Simulation summary

r2SCAN with HSE06 band edges predicts that a Mg atom occupying a Ga lattice site (MgGa) in ordered GaAs0.25P0.75 (P-43m) has a transition level above valence band (0/-1) of 0.05 eV and a transition level below conduction band (0/-1) of 1.89 eV.